Fe5Mn (space group Cmmm); r²SCAN+SOC; anisotropy energy E_ani: 0.015 meV per magnetic atom; anisotropy field: 0.18 T; magnetic hardness parameter κ: 0.19; theoretical (BH)_max: 365 kJ/m³; spin contribution to the magnetization: 2.68 T